Simulation summary

r2SCAN shifted to the HSE06 gap predicts that Pm6ZnSi2S14 [P3] has an ordinary-ray index of refraction at a wavelength of 589 nm of 2.68 and a nc(589 nm) of 2.66. r2SCAN+rVV10 shifted to the HSE06 gap gives Na2CeNpTe4 [P2/m] a refractive index at 589 nm normal to the ab plane of 2.75, a refractive index for 589 nm light polarised parallel to the b-axis of 3.17 and a n (E ∥ a, λ = 589 nm) of 3.63.